- rhombohedral ScIn3Se6 (R3), using the ScIn3S6 cell parameters: GGA-PBEsol (remark: without LO-TO splitting) highest zone-center phonon 306 cm-1
- orthorhombic TiV3C4 (Pmm2): GGA-PBEsol (remark: without LO-TO splitting) highest zone-center phonon 709 cm-1
- rhombohedral CdBi4Sb4Se (R3m), using the CdIn4Sb4Se cell parameters: SevenNet-l3i5 (machine-learned potential) (remark: without LO-TO splitting) highest zone-center phonon 139 cm-1
- L10 iron platinum (P4/mmm): r²SCAN (remark: without LO-TO splitting) highest zone-center phonon 239 cm-1
- rhombohedral RbIrS2 (R-3m): GGA-PBEsol (remark: without LO-TO splitting) highest zone-center phonon 342 cm-1
- Cu3O (P-31m), at 12 GPa: HISS (remark: without LO-TO splitting) highest zone-center phonon 518 cm-1
- K2VI3F (Immm): GGA-PBEsol (remark: without LO-TO splitting) highest zone-center phonon 339 cm-1
- tetragonal MnPtCu2 (P4/mmm): GGA-PBEsol (remark: without LO-TO splitting) highest zone-center phonon 248 cm-1